Calculated properties

Formula, Symmetry, Method, Result
ordered Ba1.5Sr0.5SiO4, P-3m1, r2SCAN + spin-orbit coupling, SOC-induced valence-band spin splitting 0.00 meV; linear-in-k valence-band spin-splitting parameter 0.00 eV Å; spin-orbit-induced spin splitting in the conduction band 0.00 meV; spin-splitting strength α in the conduction band 0.00 eV Å
C12H14N2O10U, P-1, r2SCAN + spin-orbit coupling, SOC-induced valence-band spin splitting 0.00 meV; linear-in-k valence-band spin-splitting parameter 0.00 eV Å; spin-orbit-induced spin splitting in the conduction band 0.00 meV; spin-splitting strength α in the conduction band 0.00 eV Å
YWN3, R3c, r2SCAN + spin-orbit coupling, SOC-induced valence-band spin splitting 34 meV; spin-orbit-induced spin splitting in the conduction band 290 meV
KGeH2, P1, r2SCAN + spin-orbit coupling, SOC-induced valence-band spin splitting 30 meV; spin-orbit-induced spin splitting in the conduction band 15 meV
C9H13ClN2O6, P21, r2SCAN + spin-orbit coupling, SOC-induced valence-band spin splitting 0.00 meV; spin-orbit-induced spin splitting in the conduction band 0.00 meV
NaAsP2O8, C2/m, r2SCAN + spin-orbit coupling, SOC-induced valence-band spin splitting 0.00 meV; linear-in-k valence-band spin-splitting parameter 0.00 eV Å; spin-orbit-induced spin splitting in the conduction band 0.00 meV; spin-splitting strength α in the conduction band 0.00 eV Å
Zr3K2OF12, R-3m, r2SCAN + spin-orbit coupling, SOC-induced valence-band spin splitting 0.00 meV; linear-in-k valence-band spin-splitting parameter 0.00 eV Å; spin-orbit-induced spin splitting in the conduction band 0.00 meV; spin-splitting strength α in the conduction band 0.00 eV Å
MgLiKS2, I-4m2, r2SCAN + spin-orbit coupling, SOC-induced valence-band spin splitting 14 meV; spin-orbit-induced spin splitting in the conduction band 0.00 meV
TaRbCl6, R-3m, r2SCAN + spin-orbit coupling, SOC-induced valence-band spin splitting 0.00 meV; linear-in-k valence-band spin-splitting parameter 0.00 eV Å; spin-orbit-induced spin splitting in the conduction band 0.00 meV; spin-splitting strength α in the conduction band 0.00 eV Å
Ag3NbCl8, C222, r2SCAN + spin-orbit coupling, SOC-induced valence-band spin splitting 5 meV; spin-orbit-induced spin splitting in the conduction band 0.00 meV; spin-splitting strength α in the conduction band 0.05 eV Å
SnTe2S6, C2/m, r2SCAN + spin-orbit coupling, SOC-induced valence-band spin splitting 0.00 meV; linear-in-k valence-band spin-splitting parameter 0.00 eV Å; spin-orbit-induced spin splitting in the conduction band 0.00 meV; spin-splitting strength α in the conduction band 0.00 eV Å
PaLiNa2S4, P2/m, r2SCAN + spin-orbit coupling, SOC-induced valence-band spin splitting 0.00 meV; linear-in-k valence-band spin-splitting parameter 0.00 eV Å; spin-orbit-induced spin splitting in the conduction band 0.00 meV; spin-splitting strength α in the conduction band 0.00 eV Å
CuKCs4Sb2, R-3m, r2SCAN + spin-orbit coupling, SOC-induced valence-band spin splitting 0.00 meV; linear-in-k valence-band spin-splitting parameter 0.00 eV Å; spin-orbit-induced spin splitting in the conduction band 0.00 meV; spin-splitting strength α in the conduction band 0.00 eV Å
C13H14ClN5, P-1, r2SCAN + spin-orbit coupling, SOC-induced valence-band spin splitting 0.00 meV; linear-in-k valence-band spin-splitting parameter 0.00 eV Å; spin-orbit-induced spin splitting in the conduction band 0.00 meV; spin-splitting strength α in the conduction band 0.00 eV Å
PtPbTeO6, P-31c, r2SCAN + spin-orbit coupling, SOC-induced valence-band spin splitting 0.00 meV; linear-in-k valence-band spin-splitting parameter 0.00 eV Å; spin-orbit-induced spin splitting in the conduction band 0.00 meV; spin-splitting strength α in the conduction band 0.00 eV Å
Bi2CdGeO6, Pbcn, r2SCAN + spin-orbit coupling, SOC-induced valence-band spin splitting 0.00 meV; linear-in-k valence-band spin-splitting parameter 0.00 eV Å; spin-orbit-induced spin splitting in the conduction band 0.00 meV; spin-splitting strength α in the conduction band 0.00 eV Å